Computed values

| formula | space group | method | hyperbolic bandwidth [eV] | ⟨ε2^inter⟩ (800–2500 nm) |
|---|---|---|---|---|
| ScMgB | R-3m, #166 | r2SCAN meta-GGA | 0.00 | 26 |
| AgSn | P21/m, #11 | r2SCAN meta-GGA | 0.00 | 41 |
| CaPt6CuB2 | P6/mmm, #191 | r2SCAN meta-GGA | 0.00 | 32 |
| Co3Rh4 | I4/mmm, #139 | r2SCAN meta-GGA | 0.00 | 57 |
| YRhPt2 | P4/mmm | r2SCAN meta-GGA | 0.00 | 31 |
| Ca2VIr3 | P63/mmc, #194 | r2SCAN meta-GGA | 0.00 | 40 |
| CaSc2MgZn4 | R-3m | r2SCAN meta-GGA | 0.00 | 26 |
| Y6As3P2S | C2/m, #12 | r2SCAN meta-GGA | 0.00 | 0.52 |
| BiO2 | I41/amd | r2SCAN meta-GGA | 0.00 | 4.2 |
| Ca3Zn3Ga | C2/m | r2SCAN meta-GGA | 0.00 | 37 |
| YAg2Al2 | I4/mmm, #139 | r2SCAN meta-GGA | 0.00 | 25 |
| CaNiZn | Pnma, #62 | r2SCAN meta-GGA | 0.00 | 35 |
| Y2Ru2Zn | Immm, #71 | r2SCAN meta-GGA | 0.00 | 30 |
| MoNi12Ge3 | P4/mmm, #123 | r2SCAN meta-GGA | 0.00 | 55 |
| LaMgCu | C2/m, #12 | r2SCAN meta-GGA | 0.00 | 35 |
| CuZnP | P3m1, #156 | r2SCAN meta-GGA | 0.24 | 3.0 |
| MgRuGa | Pmmm, #47 | r2SCAN meta-GGA | 0.00 | 17 |
| Sr2IrAl2 | R-3m, #166 | r2SCAN meta-GGA | 0.00 | 19 |
| Ti4ZnC2Bi | P-6m2, #187 | r2SCAN meta-GGA | 0.00 | 45 |
| SrAgIn2 | Cmcm, #63 | r2SCAN meta-GGA | 0.00 | 37 |
| Sr2CaPdPt6B2 | R-3m, #166 | r2SCAN meta-GGA | 0.00 | 40 |
| La3Mg2Al | P-3m1 | r2SCAN meta-GGA | 0.00 | 29 |
| Ca2PdZn | P21/m | r2SCAN meta-GGA | 0.00 | 27 |
| AgSn2GeTe4 | P2/m, #10 | r²SCAN+rVV10 | 0.00 | 44 |